Calculations on HgMg4Se2Te3 in R3m, rhombohedral with DFT (r2SCAN) yield a unit-cell volume (hexagonal axes) of 933.2 Å³, a number of formula units Z of 3 and a volume per atom of 31.11 Å³.
With DFT (LDA), we obtain for CaCu2O3 in Cmmm, orthorhombic a unit-cell volume (Z = 2) of 135.8 Å³ and a volume per atom of 11.31 Å³.